crystal; symmetry; functional; remark; total magnetic moment per formula unit [μB]
BiBr3; #62; r2SCAN+D4; -; 0.00
Hf2ZrAlN; #63; DFT-r2SCAN; -; 0.00
KMnS2; #15; DFT-PBEsol; other calculations of this phase find no net moment; 2.0
Th4Pt4CdBi; P4/m; DFT-r2SCAN; -; 0.00
LiTiO2; #5; DFT-r2SCAN; -; 0.00
K4Na2Co2O5; #136; r2SCAN+U; -; 0.00
USiSe; #139; DFT-PBE; -; 0.00
AgSi2As3; #36; HSEsol; -; 0.00
Pb2GeCl6; #19; r2SCAN+rVV10; -; 0.00
Fr2TlGdF6; #225; DFT-r2SCAN; -; 7.0
Na2H2F3(HF2); #8; DFT-HSE06; -; 0.00
Ni3AlO6; R3; DFT-r2SCAN; the magnetic order is undecided; 3.0
Fe3Co2Ni; #123; DFT-PBEsol; -; 12.63
Eu2Au4ZnGaIn2; #21; DFT-r2SCAN; another spin order may be lower; 14.09
MnCoNiMg; #216; MS-PBEl; -; 4.61
Ag2BaGeS4; #121; DFT-PBE; -; 0.00